Calculated properties

* TlYCo₂Cl₈ (R3̄): r2SCAN+U+rVV10 energy above the ground-state hull 78 meV/atom, theoretical density 3.71 g cm⁻³, ΔEf with SOC -1.520 eV per atom